Calculated properties

| Compound | Space group | Case | Theory | Remark | Result |
|---|---|---|---|---|---|
| Mn2Ga4O9 | C2/c | - | r2SCAN+U | - | ⟨q_Bader⟩(Mn) 1.84 e; ⟨q_Bader⟩(Ga) 2.00 e; ⟨q_Bader⟩(O) -1.30 e |
| Ti₃RuCN | Imm2, #44 | - | SOGGA | doubtful: it includes the strain energy of another functional's geometry | E_form -0.80 eV per atom |
| Sc₅In₂Si | I4/mcm, #140 | - | r²SCAN | - | atomic volume 21.8 Å³ per atom |
| BiCdIrO₆ | P3̄1c, #163 | - | r²SCAN | - | m* of holes parallel to the (001) plane 1.1 m_0; effective hole mass along the crystallographic c axis 6.6 m_0 |
| Cs₄RbK₃H₈ | R3̄m, #166 | - | r2SCAN+rVV10 | - | E_form -0.28 eV per atom |
| MgVCo4Ga2 | P4/mmm | - | MS0 | doubtful | magnetic moment 0.22 μ_B/atom |
| CsGdZnTe₃ | Cmcm, #63 | - | r2SCAN+rVV10 | - | average atomic basin volume of cesium from Bader analysis 39.1 Å3; average atomic basin volume of gadolinium from Bader analysis 18.5 Å3; average atomic basin volume of zinc from Bader analysis 16.6 Å3; average atomic basin volume of tellurium from Bader analysis 47.3 Å3 |
| NbBe3 | R-3m | - | r²SCAN | - | ρλ figure of merit along the worst transport axis 24.3 ×10⁻¹⁶ Ω m² |
| Cs₄RbAu₂H | C2/m, #12 | - | r²SCAN | - | atomic volume 50.4 Å³ per atom |
| dimanganese nitride | Pnnm, #58 | +2% (001) biaxial strain, out-of-plane dimension fixed | HSE06 | - | calculated E_gap 0.00 eV |
| LaMnGe₃ | P6₃/mmc, #194 | - | r²SCAN | - | Mn quadrupolar coupling constant C_Q (absolute value) 11.7 MHz; highest Mn NQR frequency 3.50 MHz; V_zz at the Ge nucleus -2.14 ×10²¹ V/m²; (V_xx − V_yy)/V_zz at the Ge site 0.95; Ge quadrupolar coupling constant C_Q (absolute value) 10.1 MHz; highest Ge NQR frequency 1.56 MHz |
| GaF3 | Cmcm | - | r²SCAN | - | largest phonon frequency in the Brillouin zone 671 cm^-1; zone-center wavenumber ν_LO of the highest longitudinal mode 661 cm^-1; arithmetic mean of the phonon frequencies 313 cm^-1; θ_D (from mean phonon frequency) 601 K; width of the widest forbidden frequency range between phonon bands 8 cm^-1; zero-point energy correction 58.3 meV/atom |